First-principles data

* monoclinic AgCuF4 (space group No. 14), at 300 K: DFT-r2SCAN frequency at which the normalised accumulated lattice thermal conductivity for 100 nm crystallites reaches 50% 58 1/cm, frequency at which the normalised accumulated lattice thermal conductivity for 100 nm crystallites reaches 90% 199 1/cm
* SrZn2Ti2O7 (space group Imm2), at 600 K: DFT-r2SCAN frequency at which the normalised accumulated lattice thermal conductivity for 100 nm crystallites reaches 50% 78 1/cm, frequency at which the normalised accumulated lattice thermal conductivity for 100 nm crystallites reaches 90% 392 1/cm
* monoclinic BaNi(SO4)2 (space group No. 12), at 300 K: r2SCAN+U frequency at which the normalised accumulated lattice thermal conductivity for 100 nm crystallites reaches 90% 263 1/cm
* hexagonal W3MoSe4S4 (space group No. 187), at 600 K: r2SCAN+rVV10 frequency at which the normalised accumulated lattice thermal conductivity for 100 nm crystallites reaches 50% 99 1/cm, frequency at which the normalised accumulated lattice thermal conductivity for 100 nm crystallites reaches 90% 142 1/cm
* MnAlO3 (space group P-1), at 600 K: r2SCAN+U frequency at which the normalised accumulated lattice thermal conductivity for 100 nm crystallites reaches 50% 139 1/cm, frequency at which the normalised accumulated lattice thermal conductivity for 100 nm crystallites reaches 90% 419 1/cm
* Mg6ZnMnO8 (space group P4/mmm), at 300 K: r2SCAN+U frequency at which the normalised accumulated lattice thermal conductivity for 100 nm crystallites reaches 50% 147 1/cm, frequency at which the normalised accumulated lattice thermal conductivity for 100 nm crystallites reaches 90% 369 1/cm
* Ge3P4 (space group P-43m), at 300 K: DFT-r2SCAN frequency at which the normalised accumulated lattice thermal conductivity for 100 nm crystallites reaches 50% 92 1/cm, frequency at which the normalised accumulated lattice thermal conductivity for 100 nm crystallites reaches 90% 153 1/cm
* monoclinic CdAl4O7 (space group No. 15), at 600 K: DFT-r2SCAN frequency at which the normalised accumulated lattice thermal conductivity for 100 nm crystallites reaches 50% 100 1/cm, frequency at which the normalised accumulated lattice thermal conductivity for 100 nm crystallites reaches 90% 480 1/cm
* MnSO4 (space group Pmn21), at 600 K: r2SCAN+U frequency at which the normalised accumulated lattice thermal conductivity for 100 nm crystallites reaches 50% 71 1/cm, frequency at which the normalised accumulated lattice thermal conductivity for 100 nm crystallites reaches 90% 217 1/cm
* PdO2 (space group R-3m), at 600 K: r2SCAN+rVV10 frequency at which the normalised accumulated lattice thermal conductivity for 100 nm crystallites reaches 50% 160 1/cm, frequency at which the normalised accumulated lattice thermal conductivity for 100 nm crystallites reaches 90% 291 1/cm
* tetragonal ZnMn2O4 (space group No. 141), at 300 K: r2SCAN+U frequency at which the normalised accumulated lattice thermal conductivity for 100 nm crystallites reaches 50% 97 1/cm, frequency at which the normalised accumulated lattice thermal conductivity for 100 nm crystallites reaches 90% 330 1/cm
* monoclinic Ca2HfTiO6 (space group No. 14), at 600 K: DFT-r2SCAN frequency at which the normalised accumulated lattice thermal conductivity for 100 nm crystallites reaches 50% 83 1/cm, frequency at which the normalised accumulated lattice thermal conductivity for 100 nm crystallites reaches 90% 311 1/cm
* cubic TiFeAl2 (space group No. 216), at 300 K: DFT-r2SCAN frequency at which the normalised accumulated lattice thermal conductivity for 100 nm crystallites reaches 50% 130 1/cm, frequency at which the normalised accumulated lattice thermal conductivity for 100 nm crystallites reaches 90% 196 1/cm
* CaBi2HfO6 (space group R3), at 300 K: DFT-r2SCAN frequency at which the normalised accumulated lattice thermal conductivity for 100 nm crystallites reaches 50% 44 1/cm, frequency at which the normalised accumulated lattice thermal conductivity for 100 nm crystallites reaches 90% 210 1/cm
* orthorhombic GaSCl (space group No. 31), at 600 K: r2SCAN+rVV10 frequency at which the normalised accumulated lattice thermal conductivity for 100 nm crystallites reaches 50% 61 1/cm, frequency at which the normalised accumulated lattice thermal conductivity for 100 nm crystallites reaches 90% 163 1/cm
* cubic ZnCo2Te4 (space group No. 227), at 600 K: DFT-r2SCAN frequency at which the normalised accumulated lattice thermal conductivity for 100 nm crystallites reaches 50% 49 1/cm, frequency at which the normalised accumulated lattice thermal conductivity for 100 nm crystallites reaches 90% 109 1/cm